With PET-MAD-S 1.6 (machine-learned potential), we obtain for GaAl₂P₂As (#156) (+3% biaxial strain parallel to (0001), zero out-of-plane strain) a strain energy of 20.95 meV atom⁻¹ and an average of the two in-plane principal stresses (tension taken as positive) of 4.958 GPa.

With DFT-PBE, we obtain for gallium antimonide-I (-3% uniaxial strain parallel to [001]) a strain energy of 4.331 meV atom⁻¹ and a σ (uniaxial, tension positive) of -1.522 GPa.

Calculations on YAlN₂ (#156) (biaxially strained by +1.5% in the (0001) plane) with MACE-MPA-0+D3(BJ) (machine-learned potential) yield a strain energy of 3.659 meV atom⁻¹ and an average of the two in-plane principal stresses (tension taken as positive) of 2.594 GPa.

With PBE+D4, we obtain for GaAl₃N₄ (#115) (+3% uniaxial strain parallel to [001]) a strain energy of 5.330 meV atom⁻¹ and a σ (uniaxial, tension positive) of 5.645 GPa.

With PET-OMat-S (machine-learned potential), we obtain for Al₂AsSb (#115) (+2.4% uniaxial strain parallel to [001]) a strain energy of 2.832 meV atom⁻¹ and a σ (uniaxial, tension positive) of 1.478 GPa.

Calculations on HAlO₂ (#31) (biaxially strained by +1.5% in the (001) plane) with MACE-MPA-0 (machine-learned potential) yield a strain energy of 3.755 meV atom⁻¹ and an average of the two in-plane principal stresses (tension taken as positive) of 5.370 GPa.

Calculations on 6H-silicon carbide (#186) (uniaxially strained by +1.6% along [0001], zero transverse strain) with GFN1-xTB (tight binding) yield a strain energy of 3.955 meV atom⁻¹ and a σ (uniaxial, tension positive) of 6.929 GPa.

Calculations on Ba2N (R-3m) (+3% biaxial strain in the (0001) plane, other dimensions held) with optB88-vdW (remark: doubtful) yield a strain energy of 13.20 meV atom⁻¹.

With MACE-MPA-0 (machine-learned potential), we obtain for MAX-phase Ti₂CGe (+0.75% uniaxial strain parallel to [0001]) a strain energy of 0.387 meV atom⁻¹ and a σ (uniaxial, tension positive) of 1.263 GPa.

Calculations on sphalerite-type cadmium selenide (-1.6% uniaxial strain parallel to [001]) with MACE-MPA-0 (machine-learned potential) yield a strain energy of 0.445 meV atom⁻¹ and a σ (uniaxial, tension positive) of -0.288 GPa.

With Stillinger-Weber (force field), we obtain for zinc-blende cadmium sulphide (#216) (+2.25% biaxial strain parallel to (110), zero out-of-plane strain) a strain energy of 11.48 meV atom⁻¹ and an average of the two in-plane principal stresses (tension taken as positive) of 3.166 GPa.

Calculations on Ti₃IrSi₄ (#6) (biaxially strained by +0.8% in the (001) plane) with PET-OMat-S (machine-learned potential) yield a strain energy of 1.281 meV atom⁻¹ and an average of the two in-plane principal stresses (tension taken as positive) of 1.768 GPa.

With PET-OMAD-S (machine-learned potential), we obtain for LaIn3 (Pm-3m) (+1.5% uniaxial strain along [110]) a strain energy of 1.129 meV atom⁻¹ and a σ (uniaxial, tension positive) of 0.921 GPa.

With GFN1-xTB (tight binding), we obtain for HfTi₅C₃N₃ (#8) (biaxially strained by +1.2% in the (100) plane) a strain energy of 4.077 meV atom⁻¹ and an average of the two in-plane principal stresses (tension taken as positive) of 5.104 GPa.

With SevenNet-l3i5 (machine-learned potential), we obtain for Cs2TeI6 (Fm-3m) (+0.8% biaxial strain in the (001) plane) a strain energy of 0.192 meV atom⁻¹ and an average of the two in-plane principal stresses (tension taken as positive) of 0.077 GPa.

With GFN1-xTB (tight binding), we obtain for wurtzite gallium nitride (biaxially strained by +1.5% in the (0001) plane) a strain energy of 3.798 meV atom⁻¹ and an average of the two in-plane principal stresses (tension taken as positive) of 3.058 GPa.

With GFN1-xTB (tight binding), we obtain for hexagonal diamond Si (P63/mmc) (+2.4% uniaxial strain along [11-20]) a strain energy of 4.835 meV atom⁻¹ and a σ (uniaxial, tension positive) of 2.892 GPa.

Calculations on scandium monotelluride (ScTe) (#194) (+1% uniaxial strain parallel to [0001]) with AM05 yield a strain energy of 0.386 meV atom⁻¹ and a σ (uniaxial, tension positive) of 0.530 GPa.

With MACE-MPA-0+D3(BJ) (machine-learned potential), we obtain for LiScTe₄ (#14) (sheared by +0.75% between the [010] and [001] axes) a strain energy of 0.073 meV atom⁻¹ and a σ_shear of 0.114 GPa.

Calculations on B1 niobium monocarbide (biaxially strained by -0.8% in the (111) plane) with MEAM (force field) yield a strain energy of 2.968 meV atom⁻¹ and an average of the two in-plane principal stresses (tension taken as positive) of -5.054 GPa.

Calculations on GaAl₂N₃ (#139) (+3% uniaxial strain parallel to [100]) with PET-OMat-S (machine-learned potential) yield a strain energy of 9.832 meV atom⁻¹ and a σ (uniaxial, tension positive) of 11.59 GPa.

Calculations on Ga₂TeSe (#187) (uniaxially strained by +2% along [112̄0], zero transverse strain) with PBE+D3(BJ) yield a strain energy of 2.382 meV atom⁻¹ and a σ (uniaxial, tension positive) of 1.467 GPa.

Calculations on a two-dimensional structure of YInTe₂Cl₂ (in-plane εxx = εyy = +4.8%) with PET-OMAD-S (machine-learned potential) yield a strain energy of 21.61 meV atom⁻¹ and an avg. in-plane σ2D (tension > 0) of 1.281 N/m.

With MACE-MPA-0 (machine-learned potential), we obtain for InAlO₃ (#160) (biaxially strained by +1.2% in the (0001) plane) a strain energy of 3.173 meV atom⁻¹ and an average of the two in-plane principal stresses (tension taken as positive) of 3.694 GPa.

With PW91, we obtain for galena (lead(II) sulfide) (#225) (+3% biaxial strain parallel to (111), zero out-of-plane strain) a strain energy of 16.78 meV atom⁻¹ and an average of the two in-plane principal stresses (tension taken as positive) of 3.199 GPa.

With non-SCC DFTB (tight binding), we obtain for α-quartz SiO2 (P3121) (+2.4% biaxial strain in the (0001) plane, other dimensions held) a strain energy of 3.165 meV atom⁻¹ and an average of the two in-plane principal stresses (tension taken as positive) of 1.652 GPa.

Calculations on B1 barium selenide (-1% uniaxial strain parallel to [111]) with DFT-PBEsol yield a strain energy of 0.487 meV atom⁻¹ and a σ (uniaxial, tension positive) of -0.403 GPa.

Calculations on Nowotny–Juza lithium zinc phosphide (uniaxially strained by -1.5% along [001], zero transverse strain) with DFT (LDA) yield a strain energy of 1.499 meV atom⁻¹ and a σ (uniaxial, tension positive) of -2.222 GPa.

With DFT-PBEsol, we obtain for normal spinel magnesium aluminate (biaxially strained by -3% in the (001) plane) a strain energy of 14.55 meV atom⁻¹ and an average of the two in-plane principal stresses (tension taken as positive) of -8.234 GPa.

Calculations on tetragonal perovskite PTO (biaxially strained by -3% in the (001) plane) with DFT-PBE yield a strain energy of 13.85 meV atom⁻¹ and an average of the two in-plane principal stresses (tension taken as positive) of -5.382 GPa.

Calculations on alpha-Zr (P63/mmc) (+2.4% uniaxial strain along [11-20], other dimensions held) with PET-OMat-S (machine-learned potential) yield a strain energy of 5.186 meV atom⁻¹ and a σ (uniaxial, tension positive) of 2.991 GPa.

With DFT-PBE, we obtain for In3AlN4 (C2/m) (-1% uniaxial strain along [010]) a strain energy of 1.105 meV atom⁻¹ and a σ (uniaxial, tension positive) of -2.844 GPa.